DFT results

Ra2YRuO6 [Fm-3m] | r²SCAN | formation energy relative to the convex hull: 0.0 meV atom⁻¹ | cohesive energy per atom: 5.72 eV atom⁻¹ | crystallographic density Dx: 8.16 g/cm3 | E_form (SOC): -2.680 eV atom⁻¹
C16H12BrNO3 [P-1] | r2SCAN+rVV10 | formation energy relative to the convex hull: 248 meV atom⁻¹ | cohesive energy per atom: 5.21 eV atom⁻¹ | crystallographic density Dx: 1.74 g/cm3
monoclinic MgNa₂NpS₄ [P2/m, no. 10] | r²SCAN | formation energy relative to the convex hull: 20 meV atom⁻¹ | cohesive energy per atom: 4.21 eV atom⁻¹ | crystallographic density Dx: 4.18 g/cm3 | E_form (SOC): -1.706 eV atom⁻¹
rhombohedral PaSe₆Tl₈ [R3̄, no. 148] | r2SCAN+rVV10 | formation energy relative to the convex hull: 22 meV atom⁻¹ | cohesive energy per atom: 3.47 eV atom⁻¹ | crystallographic density Dx: 8.14 g/cm3 | E_form (SOC): -0.619 eV atom⁻¹
rhombohedral Ag₃As₂Cs₂K [R3̄m, no. 166] | r2SCAN+rVV10 | formation energy relative to the convex hull: 64 meV atom⁻¹ | cohesive energy per atom: 2.65 eV atom⁻¹ | crystallographic density Dx: 5.17 g/cm3
orthorhombic Ac₂LiPuS₅ [Cmc2₁, no. 36] | r²SCAN | formation energy relative to the convex hull: 15 meV atom⁻¹ | cohesive energy per atom: 5.21 eV atom⁻¹ | crystallographic density Dx: 6.54 g/cm3 | E_form (SOC): -2.243 eV atom⁻¹
triclinic Mo₂Ni₃O₁₁Se [P1̄, no. 2] | r2SCAN+U | formation energy relative to the convex hull: 0.0 meV atom⁻¹ | crystallographic density Dx: 5.16 g/cm3
tetragonal CoIrMn₂Si₂Ti₂ [P4̄m2, no. 115] | r²SCAN | formation energy relative to the convex hull: 94 meV atom⁻¹ | cohesive energy per atom: 5.25 eV atom⁻¹ | crystallographic density Dx: 8.80 g/cm3 | E_form (SOC): -0.624 eV atom⁻¹
orthorhombic AlMgNO [Pca2₁, no. 29] | r²SCAN | formation energy relative to the convex hull: 85 meV atom⁻¹ | cohesive energy per atom: 5.45 eV atom⁻¹ | crystallographic density Dx: 3.04 g/cm3
triclinic C₇H₁₀O₅ [P1, no. 1] | r2SCAN+rVV10 | formation energy relative to the convex hull: 228 meV atom⁻¹ | cohesive energy per atom: 4.66 eV atom⁻¹ | crystallographic density Dx: 1.59 g/cm3
BaLaON [Pca21] | r²SCAN | formation energy relative to the convex hull: 52 meV atom⁻¹ | cohesive energy per atom: 5.49 eV atom⁻¹ | crystallographic density Dx: 5.43 g/cm3
triclinic AgCl₁₂Cu₅ [P1̄, no. 2] | r2SCAN+rVV10 | formation energy relative to the convex hull: 21 meV atom⁻¹ | cohesive energy per atom: 2.94 eV atom⁻¹ | crystallographic density Dx: 3.68 g/cm3